r²SCAN predicts that BFe2GeSc2Si (space group Cm, monoclinic) has a nearest-neighbour bond length d(Fe–B) of 1.83 angstrom, a nearest-neighbour bond length d(Fe–Si) of 2.22 angstrom, a nearest-neighbour bond length d(Fe–Ge) of 2.29 angstrom and a nearest-neighbour bond length d(Sc–B) of 2.50 angstrom.

r²SCAN gives AsMn3 (space group Cmcm, orthorhombic) a highest magnetic moment on any atom of 4.00 μB, a magnetization of 0.00 T and an unsigned degree of spin polarisation at EF of 0.00 %.

r²SCAN predicts that Ag6(PF6)F6 (space group R-3) (remark: without LO-TO splitting) has a highest phonon wavenumber at q = 0 (without LO–TO splitting) of 790 1/cm.

HSE predicts that BPt4U (space group P6/mmm, hexagonal) (ε_biax = +1% in the (11-20) plane) has a volume per atom of 16.3 Å3/atom.

r2SCAN + spin-orbit coupling gives valence-band holes in As2O6Tl (space group P-31m, trigonal) a thermoelectric power at 600 K and a carrier density of 1e+18 cm⁻³ of 761 uV/K, a thermoelectric power at 600 K and a carrier density of 1e+19 cm⁻³ of 562 uV/K, a thermoelectric power at 600 K and a carrier density of 1e+20 cm⁻³ of 365 uV/K and a thermoelectric power at 600 K and a carrier density of 1e+21 cm⁻³ of 170 uV/K.

PET-OMat-S (machine-learned potential) predicts that CrPPt6 (space group P4/mmm, tetragonal) has a volume per atom of 15.1 Å3/atom.

HSE06 + spin-orbit coupling predicts that holes in Ge2OF2 (space group C2/m) has a thermoelectric power at 900 K and a carrier density of 1e+18 cm⁻³ of 762 uV/K, a thermoelectric power at 900 K and a carrier density of 1e+19 cm⁻³ of 564 uV/K, a thermoelectric power at 900 K and a carrier density of 1e+20 cm⁻³ of 366 uV/K and a thermoelectric power at 900 K and a carrier density of 1e+21 cm⁻³ of 172 uV/K.

r2SCAN+rVV10 predicts that the Nb2O5(110)/Pb(111) interface (remark: this method failed a lab check: a work of adhesion's change between two substrates) has a W_sep of 0.53 J m⁻², an adhesion energy Wad (capped at twice the metal's surface energy) of 0.53 J m⁻² and an equilibrium contact angle of 82 deg.

r²SCAN predicts that a B2 AlPd(211) slab has a workfunction of 4.65 eV.

MS2 predicts that rutile-type O2Ru has a net magnetization of 0.00 μ_B/atom.

r²SCAN gives BaCuTe2 (space group P4/nmm) a formation energy per atom of -1.08 eV/atom.

HISS predicts that a BaLa3(110) slab (space group P4/mmm, tetragonal) (10.5 Å thick film) has a density of states within about 0.2 eV of the Fermi energy of 1.443 states/eV per atom.